- NaSi2N3 [Cmc21], at 600 K: r2SCAN frequency below which phonons contribute 50% of κ<sub>L</sub> in 100 nm grains 157 cm^-1, frequency below which phonons contribute 90% of κ<sub>L</sub> in 100 nm grains 569 cm^-1
- Sc2Cu2Al2InSn [Cmmm]: OFR2 mean density of states in a window of roughly ±0.4 eV centred on E<sub>F</sub> 0.445 states/eV per atom
- K<sub>3</sub>Cd<sub>2</sub>Cl<sub>7</sub> [I4/mmm]: r²SCAN + spin-orbit coupling magnitude of the valence-band spin splitting 0.00 meV, valence-band spin-splitting constant 0.00 eV Å, spin splitting Δ<sub>CB</sub> 0.00 meV, conduction-band spin-splitting coefficient α 0.00 eV Å
- Ca<sub>3</sub>Ni<sub>2</sub>As<sub>3</sub> [Cmcm]: r2SCAN calcium 3d density of states at the Fermi energy per eV per calcium atom 0.21, nickel 3d density of states at the Fermi energy per eV per nickel atom 0.73, arsenic 4s density of states at the Fermi energy per eV per arsenic atom 0.020, arsenic 4p density of states at the Fermi energy per eV per arsenic atom 0.45
- film of ferroelectric orthorhombic ZrO<sub>2</sub> (210) on hexagonal Co (10-10): r²SCAN+rVV10 (remark: this method missed its lab check) out-of-plane static permittivity of the film's bulk crystal 22.7, bulk high-frequency dielectric constant of the film material along the film normal 5.02
- ScZrCuZn [F-43m]: r2SCAN unscreened Drude plasma energy 4.14 eV, ħω of the lowest plasmon 13.82 eV, plasmonic quality factor −ε<sub>1</sub>/ε<sub>2</sub> at 633 nm 0.19, solar absorptivity of the opaque material 45 %, T<sub>vis</sub> of a 10 nm film 38 %, average imaginary part of the interband relative permittivity (800–2500 nm) 32
- Sr<sub>5</sub>Ga<sub>6</sub>O<sub>14</sub> [P2<sub>1</sub>/c]: r2SCAN E<sub>form</sub> -2.6 eV atom⁻¹
- R-3m PdCoO2(0001) on P63mc AlN(11-20): r²SCAN+rVV10 shortest interfacial contact distance 2.08 Å, interfacial dipole energy -0.247 eV